{"formula": "As4Se5", "sg": "P21/m", "case": "at 1.5 GPa", "xc": "LDA", "computed VBM–CBM gap [eV]": 0.43}
{"formula": "Zn2Sn", "sg": "Cmcm", "xc": "r2SCAN", "remark": "metallic, and in good metals electrons carry most of the heat", "B/G": 2.99, "longitudinal sound velocity vL [km s⁻¹]": 3.64, "transverse sound velocity [km s⁻¹]": 1.75, "mean sound velocity vm [km s⁻¹]": 1.97, "Debye temperature [K]": 221, "minimum lattice thermal conductivity κ_min [W/m·K]": 0.56}
{"formula": "Sr₃InRhO₆", "sg": "No. 167", "xc": "r2SCAN", "298 K rms displacement ⟨u_c²⟩^(1/2) of strontium atoms [angstrom]": 0.078, "rms vibrational amplitude of strontium in a direction perpendicular to c at 298 K [angstrom]": 0.073, "298 K rms displacement ⟨u_c²⟩^(1/2) of indium atoms [angstrom]": 0.059, "rms vibrational amplitude of indium in a direction perpendicular to c at 298 K [angstrom]": 0.070, "298 K rms displacement ⟨u_c²⟩^(1/2) of rhodium atoms [angstrom]": 0.052, "rms vibrational amplitude of rhodium in a direction perpendicular to c at 298 K [angstrom]": 0.057}
{"formula": "ZrCoPtIn", "sg": "No. 216", "xc": "r2SCAN", "number of electrons in occupied 5s states per In atom": 1.2, "band center ε_5s − EF of occupied In states [eV]": -6.93, "number of electrons in occupied 5p states per In atom": 2.6, "band center ε_5p − EF of occupied In states [eV]": -3.55}
{"formula": "RuPd4Pt5", "sg": "P4/mmm", "xc": "r2SCAN", "density of states at the Fermi level [per eV per atom]": 1.47}
{"formula": "Pd4Au5Zn", "sg": "P4/mmm", "xc": "r2SCAN", "optical reflectivity R at 450 nm [%]": 55, "optical reflectivity R at 550 nm [%]": 59, "optical reflectivity R at 633 nm [%]": 65, "optical reflectivity R at 650 nm [%]": 66}
{"formula": "KCdCO3F", "sg": "P-6m2", "xc": "r2SCAN", "average electron effective mass [m_0]": 0.44}
{"formula": "C₁₂H₁₀N₂", "sg": "No. 7", "xc": "r2SCAN+rVV10 shifted to the HSE06 gap", "static refractive index n(0)": 1.92, "high-frequency dielectric constant ε∞": 3.67, "n(589 nm)": 2.05, "zero-frequency electronic birefringence Δn(0)": 0.652, "birefringence (λ = 589 nm)": 0.883, "photon energy at which the direct absorption coefficient reaches 1 μm⁻¹ [eV]": 3.28}
{"formula": "Hf₃RhPd₂Al₃", "sg": "No. 189", "case": "(10-10) slab, 18.6 Å thick film", "xc": "r2SCAN", "surface energy per unit area [J m-2]": 2.11}
{"formula": "Cd₃BeTe₄", "sg": "No. 121", "case": "(102) slab", "xc": "r2SCAN+rVV10", "surface IP [eV]": 5.54}
{"formula": "Ba₃NpO₆", "sg": "No. 12", "experiment": "Ba3NpO6 (phase not stated): formation enthalpy -3085.6 kJ/mol (single crystal, 298 K)", "xc": "r2SCAN", "enthalpy of formation [eV per atom]": -3.19}
{"formula": "Ca₂Zn₃Ga₄Si", "sg": "No. 21", "case": "indium-for-gallium substitution (In_Ga) (site 2 of 3), 1/12 substitution", "xc": "HSE06", "ΔE_sub [eV]": 0.22}
{"formula": "Al3PO7", "sg": "R3m", "xc": "PBEsol", "harmonic average of the effective mass of holes over crystal directions [m_0]": 2.776, "Voigt–Reuss–Hill shear modulus [GPa]": 88.10, "Young's modulus (Voigt–Reuss–Hill average) [GPa]": 226.8, "c11 [GPa]": 285.0, "c12 [GPa]": 114.1}
{"formula": "ScMnFeB2", "sg": "I-4m2", "xc": "r2SCAN", "absolute value of eQV_zz/h at the boron nucleus [MHz]": 0.283, "frequency of the uppermost B NQR line [MHz]": 0.152}
{"formula": "SrCa₄InAl₅", "sg": "No. 187", "xc": "r2SCAN", "absorption cross section per particle volume (C_abs/V) for a small sphere immersed in water, 400 to 700 nm [μm²/μm³]": 19, "absorption cross section per particle volume (C_abs/V) for a small sphere immersed in water, 700 to 1350 nm [μm²/μm³]": 6.4}
{"formula": "YPd₉Sn₂", "sg": "No. 123", "xc": "r2SCAN", "mean net atomic charge of Y from Bader analysis [e]": 1.74, "mean net atomic charge of Pd from Bader analysis [e]": -0.39, "mean net atomic charge of Sn from Bader analysis [e]": 0.87}
{"formula": "YInTeO₆", "sg": "No. 149", "xc": "r2SCAN", "in-plane electron effective mass m*ab [m_0]": 0.42, "conduction-band effective mass along c [m_0]": 0.47}
{"formula": "4H-SiC", "sg": "P63mc", "case": "F on C's site", "xc": "HSE06", "metastable (2+/3+) thermodynamic transition level above the valence band edge [eV]": 1.21, "metastable (2+/3+) thermodynamic transition level below the conduction band edge [eV]": 1.93, "metastable (+/2+) thermodynamic transition level above the valence band edge [eV]": 1.01, "metastable (+/2+) thermodynamic transition level below the conduction band edge [eV]": 2.13}
{"formula": "CsSr₂PaS₅", "sg": "No. 71", "xc": "r2SCAN+rVV10 shifted to the HSE06 gap", "computed onset–gap separation (E_onset − E_gap) [eV]": 0.14, "photon energy at which the direct absorption coefficient reaches 10 μm⁻¹ [eV]": 3.10, "linear absorption coefficient (direct transitions, 589 nm) [per μm]": 0.00, "theoretical maximum power conversion efficiency of a 0.5 μm thick solar cell from direct absorption [%]": 8.8}
{"formula": "hexagonal boron nitride (0001)/orthorhombic germanium monosulfide (100) heterojunction", "xc": "r2SCAN+rVV10 with HSE06 band edges", "valence-band edge of BN above that of GeS [eV]": -1.57, "conduction-band edge of BN above that of GeS [eV]": 2.26}
{"formula": "beta-manganese tetraborate", "case": "(110) slab, outermost layer B, subsurface O", "xc": "r2SCAN+U", "unoccupied surface-state depth (Ec − Ess) [eV]": 1.22, "average surface stress (fxx + fyy)/2 (positive in tension) [N/m]": 2.0}
{"formula": "NbW2Pt2Al4", "sg": "C222", "case": "at 4 GPa", "xc": "PBEsol+DMFT", "maximum dynamically screened moment of a d shell in the paramagnetic state [μ_B]": 0.164, "highest instantaneous on-site magnetic moment of the d electrons [μ_B]": 1.750, "quasi-particle mass in units of the bare band mass": 1.032}
{"formula": "BaY₄Si₅O₁₇", "sg": "No. 11", "case": "lanthanum-for-barium substitution (La_Ba)", "xc": "r2SCAN with HSE06 band edges", "(0/+) thermodynamic transition level above the valence band edge [eV]": 5.73, "(0/+) thermodynamic transition level below the conduction band edge [eV]": 0.92}
{"formula": "C₂₈H₄₀O₂", "sg": "No. 2", "xc": "r2SCAN+rVV10", "Vzz at the O nucleus [×10²¹ V/m²]": -19.1, "electric field gradient asymmetry η at the oxygen nucleus": 0.27, "absolute value of eQV_zz/h at the oxygen nucleus [MHz]": 11.8, "frequency of the uppermost O NQR line [MHz]": 3.50}